Computed values

crystal  space group  method  result  experiment
α-ThSi2-type LaSi2  I41/amd  r2SCAN  formation energy relative to the convex hull 0.0 meV/atom; cohesive energy 5.13 eV/atom; electronic DOS g(E_F) 0.44 per eV per atom; Sommerfeld parameter γ from the bare DOS at E_F 3.15 mJ/(mol K²); ρ_calc 4.94 g/cc  Sommerfeld coefficient 6 mJ/(mol K²) (ThSi2 type, polycrystal), density 5.05 g/cm³ (α-ThSi2 type)
CrRhSnO6  P4_2nm  r2SCAN+U  formation energy relative to the convex hull 67 meV/atom; electronic DOS g(E_F) 0.06 per eV per atom; Sommerfeld parameter γ from the bare DOS at E_F 1.17 mJ/(mol K²); ρ_calc 6.36 g/cc; formation energy with SOC -1.633 eV/atom  -
Mn5Fe2  C2/c  PBEsol+DMFT  electronic specific heat coefficient 26.033 mJ/(mol K²)  -
Ca2AuSb  Fm-3m  PET-OMAD-S (machine-learned potential)  lowest Γ-point phonon frequency excluding acoustic modes (imaginary reported as negative) 47.65 1/cm; direction-averaged CLTE at room temperature 24.07 ppm/°C; Grüneisen constant γ at room temperature 2.174; isobaric heat capacity at room temperature 101.44 J/(mol K); 298.15 K entropy 185.64 J/(mol K)  -
PtGa2 with 3 of 14 Ga atoms replaced by Al  -  r2SCAN  relative volume change upon formation from the pure elements -0.476 %; Δ_fH -0.707 eV/atom; energy with respect to the most stable combination of other phases 0.00092 eV/atom  -
TiV4Si3  I4/mcm  r2SCAN  formation energy relative to the convex hull 91 meV/atom; cohesive energy 5.26 eV/atom; electronic DOS g(E_F) 0.69 per eV per atom; Sommerfeld parameter γ from the bare DOS at E_F 12.96 mJ/(mol K²); ρ_calc 5.22 g/cc  -
Bi2TeO6  P2_1/c  r2SCAN  vibrational contribution to the entropy at 50 K 29.7 J/(mol K); vibrational contribution to the entropy at 100 K 72.9 J/(mol K); vibrational contribution to the entropy at 200 K 148.5 J/(mol K); vibrational contribution to the entropy at 298 K 211.5 J/(mol K); vibrational contribution to the entropy at 600 K 347.4 J/(mol K); vibrational contribution to the entropy at 1000 K 456.3 J/(mol K)  -
PdSiF6  R-3  r2SCAN  constant-volume heat capacity at 50 K 25.6 J/(mol K); constant-volume heat capacity at 100 K 64.0 J/(mol K); constant-volume heat capacity at 200 K 120.0 J/(mol K); constant-volume heat capacity at 298 K 151.2 J/(mol K); constant-volume heat capacity at 600 K 184.0 J/(mol K); constant-volume heat capacity at 1000 K 193.6 J/(mol K)  -
NbSnAs  P4/nmm  PBEsol+DMFT  electronic specific heat coefficient 3.300 mJ/(mol K²)  -
RhIn6Ge2  P-62m  r2SCAN  formation energy relative to the convex hull 103 meV/atom; cohesive energy 3.14 eV/atom; electronic DOS g(E_F) 0.32 per eV per atom; Sommerfeld parameter γ from the bare DOS at E_F 6.84 mJ/(mol K²); ρ_calc 7.85 g/cc  -
AgCrTeO6  Cc  r2SCAN  constant-volume heat capacity at 50 K 26.1 J/(mol K); constant-volume heat capacity at 100 K 65.7 J/(mol K); constant-volume heat capacity at 200 K 128.7 J/(mol K); constant-volume heat capacity at 298 K 166.5 J/(mol K); constant-volume heat capacity at 600 K 206.1 J/(mol K); constant-volume heat capacity at 1000 K 217.8 J/(mol K)  -
NiPd2Pt2  I4/mmm  r2SCAN  formation energy relative to the convex hull 0.0 meV/atom; cohesive energy 4.94 eV/atom; electronic DOS g(E_F) 0.83 per eV per atom; Sommerfeld parameter γ from the bare DOS at E_F 9.75 mJ/(mol K²); ρ_calc 15.38 g/cc; formation energy with SOC -0.089 eV/atom  -
Rh3Pd2B2  C2/m  r2SCAN  formation energy relative to the convex hull 64 meV/atom; cohesive energy 5.51 eV/atom; electronic DOS g(E_F) 0.77 per eV per atom; Sommerfeld parameter γ from the bare DOS at E_F 12.74 mJ/(mol K²); ρ_calc 10.65 g/cc  -
TaZn2  P6_3/mmc  r2SCAN  formation energy relative to the convex hull 0.0 meV/atom; cohesive energy 3.79 eV/atom; electronic DOS g(E_F) 0.32 per eV per atom; Sommerfeld parameter γ from the bare DOS at E_F 2.25 mJ/(mol K²); ρ_calc 11.86 g/cc; formation energy with SOC -0.158 eV/atom  -
Rb  Im-3m  r2SCAN  formation energy relative to the convex hull 0.0 meV/atom; cohesive energy 0.75 eV/atom; electronic DOS g(E_F) 0.84 per eV per atom; Sommerfeld parameter γ from the bare DOS at E_F 1.98 mJ/(mol K²); ρ_calc 1.50 g/cc  cohesive energy 80.9 kJ/mol (atomization energy), Sommerfeld coefficient 2.41 mJ/(mol K²) (low-temperature calorimetry), density 1.53 g/cm³ (cubic)
rhombohedral HoOF  -  r2SCAN  constant-volume heat capacity at 50 K 10.5 J/(mol K); constant-volume heat capacity at 100 K 28.2 J/(mol K); constant-volume heat capacity at 200 K 51.3 J/(mol K); constant-volume heat capacity at 298 K 61.8 J/(mol K); constant-volume heat capacity at 600 K 71.1 J/(mol K); constant-volume heat capacity at 1000 K 73.5 J/(mol K)  -
Nb4AgSnC2  P-6m2  r2SCAN  formation energy relative to the convex hull 100 meV/atom; cohesive energy 6.25 eV/atom; electronic DOS g(E_F) 0.54 per eV per atom; Sommerfeld parameter γ from the bare DOS at E_F 10.24 mJ/(mol K²); ρ_calc 8.31 g/cc; formation energy with SOC -0.366 eV/atom  -
YNiO3  R-3c  r2SCAN+U  formation energy relative to the convex hull 47 meV/atom; electronic DOS g(E_F) 0.11 per eV per atom; Sommerfeld parameter γ from the bare DOS at E_F 1.35 mJ/(mol K²); ρ_calc 6.19 g/cc  -
Sc3IrC4  Immm  r2SCAN  formation energy relative to the convex hull 0.0 meV/atom; cohesive energy 6.83 eV/atom; electronic DOS g(E_F) 0.28 per eV per atom; Sommerfeld parameter γ from the bare DOS at E_F 5.36 mJ/(mol K²); ρ_calc 6.69 g/cc; formation energy with SOC -0.622 eV/atom  -
LaIr2Zn5  Immm  r2SCAN  formation energy relative to the convex hull 72 meV/atom; cohesive energy 3.58 eV/atom; electronic DOS g(E_F) 0.33 per eV per atom; Sommerfeld parameter γ from the bare DOS at E_F 6.32 mJ/(mol K²); ρ_calc 9.85 g/cc; formation energy with SOC -0.382 eV/atom  -
Mg2Ag7InSb2  Cmmm  r2SCAN  formation energy relative to the convex hull 101 meV/atom; cohesive energy 2.66 eV/atom; electronic DOS g(E_F) 0.20 per eV per atom; Sommerfeld parameter γ from the bare DOS at E_F 5.6 mJ/(mol K²); ρ_calc 8.07 g/cc; formation energy with SOC -0.077 eV/atom  -
Pd2CuGa8  C2/m  r2SCAN  formation energy relative to the convex hull 59 meV/atom; cohesive energy 3.39 eV/atom; electronic DOS g(E_F) 0.23 per eV per atom; Sommerfeld parameter γ from the bare DOS at E_F 6.1 mJ/(mol K²); ρ_calc 7.41 g/cc  -
VSn4S10  P-3m1  PBEsol+DMFT  electronic specific heat coefficient 65.84 mJ/(mol K²)  -
Ca3AsN  Pnma  a learned potential, harmonic, on a structure that the potential relaxed and DFT didn't  ω_upper/ω_lower of the lowest phonon gap (MLIP, 1 if none) 1.02; ZPE (MLIP) 40.9 meV/atom; vibrational contribution to the entropy at T = 298 K (ML potential) 145.5 J/(mol K)  -